DFT results

Task: estimate the hybrid DFT (HSE06) result for the zirconium molybdenum oxide ZrMo₂O₈ in P-3m1.
Answer: calculated energy band gap 4.6 eV

Task: estimate the MACE-MPA-0 (machine-learned potential) result for CdHg₃STe₃ in Amm2.
Answer: mean atomic volume 34 A^3/atom